Simulation summary

* Mg3BN3 (P4/mmm), interstitial H, in the growth that favours it most: r2SCAN with HSE06 band edges (remark: further charges may be stable) formation energy with Fermi level in mid gap 0.41 eV
* ε-Cu3Sn (Pmmn): isotropic Eliashberg theory in r2SCAN superconducting temperature by isotropic Eliashberg theory in r2SCAN 0.0 K; vs lab value: Cu3Sn (phase not stated): superconducting temperature = 1.31 K
* KBO2 (R-3c), holes in the valence band: HSE06 + SOC Seebeck coefficient at 900 K (doping 1e+18 per cm³) 782 μV/K, Seebeck coefficient at 900 K (doping 1e+19 per cm³) 583 μV/K, Seebeck coefficient at 900 K (doping 1e+20 per cm³) 385 μV/K, Seebeck coefficient at 900 K (doping 1e+21 per cm³) 187 μV/K
* LaMoO4 (C2/c): r2SCAN+U rms displacement at 298 K (La, a) 0.074 Å, rms displacement at 298 K (La, b) 0.070 Å, rms displacement at 298 K (La, c) 0.077 Å, rms displacement at 298 K (Mo, a) 0.070 Å, rms displacement at 298 K (Mo, b) 0.069 Å, rms displacement at 298 K (Mo, c) 0.061 Å
* MgZnSe2 (P-4m2), Se antisite on the Zn site: r2SCAN+rVV10 with HSE06 band edges zero phonon line (hole capture at charge -1) 1.90 eV, relaxation energy (hole capture at charge -1) 1.23 eV, mean phonon energy (hole capture at charge -1) 9 meV, lower bound on the Huang Rhys factor (hole capture at charge -1) 131.9, classical barrier to nonradiative capture (hole capture at charge -1) 0.09 eV, emission peak if radiative (hole capture at charge -1) 0.67 eV
* Ti2N2BrCl (Pmm2): r2SCAN+rVV10 hole mass (along a) 0.21 m_e, hole mass (along b) 0.32 m_e
* CoNi2Cd3 (P4/mmm): PET-OMat-S (machine-learned potential) lowest optical phonon at the zone centre (negative if imaginary) 92.41 cm⁻¹
* FrCa(CO3)F (P-62m): r2SCAN volume 16.6 Å³/atom
* C10H17N3O6 (P-1): r2SCAN+rVV10 calculated least direct gap 1.23 eV
* Cs2AgCdF6 (I4/mmm): r2SCAN electrons per atom (filled shells, F 2p) 5.8, band centre from the valence band top (filled shells, F 2p) -2.75 eV
* C5H8N2O (P-1): r2SCAN+rVV10 bulk modulus 14 GPa
* Ca2PdCu4Ge3 (P-4m2): r2SCAN states at the Fermi level per eV per atom of its element (Ca 3d) 0.29, states at the Fermi level per eV per atom of its element (Pd 4d) 0.29, states at the Fermi level per eV per atom of its element (Cu 3d) 0.14, states at the Fermi level per eV per atom of its element (Ge 4s) 0.034, states at the Fermi level per eV per atom of its element (Ge 4p) 0.60
* K2GeAs2 (Ibam), at 300 K: r2SCAN+rVV10 frequency below which heat is carried (50%) 37 cm-1, frequency below which heat is carried (90%) 143 cm-1
* NaDyIn2Cl6 (R3): r2SCAN+rVV10 shifted to the HSE06 gap refractive index at long wavelengths 1.91, electronic permittivity 3.63, refractive index at 589 nm 1.97, birefringence at long wavelengths 0.014, birefringence at 589 nm 0.014, Abbe number 21
* YZn3N3 (P63/mmc), at 600 K: r2SCAN median free path (heat carriers) 5.3 nm, median speed (heat carriers) 3.0 km/s, median lifetime (heat carriers) 2.0 ps
* W(110) on B-ended TiB2(0001) (aluminium diboride structure): r2SCAN+rVV10 work of separation 6.39 J/m², work of adhesion (at most twice the metal's surface energy) 6.39 J/m², contact angle 51 degrees, spacing 1.77 Å